Calculated properties

We ran PET-OMat-S (machine-learned potential) on Zr4PtAg (P4/mmm) and found that its unit cell volume (6 atoms) is 125.4 Å³.